Calculated properties

formula, space group, theory, result
CuGd2Sb2, "P6_3/mmc, hexagonal", r²SCAN, unit-cell volume 254.9 Å³; number of formula units Z 2; volume per atom 25.49 Å³
ThSbTe, "Immm, orthorhombic", GGA-PBE, unit-cell volume 388.8 Å³; number of atoms in the cell 12
W3TaS7Te, "Cm, monoclinic", r2SCAN+D3(BJ), unit-cell volume 461.7 Å³; number of atoms in the cell 24
IrSc3O, "Cmcm, orthorhombic", r2SCAN+rVV10, unit-cell volume 319.0 Å³; number of formula units Z 4; volume per atom 15.95 Å³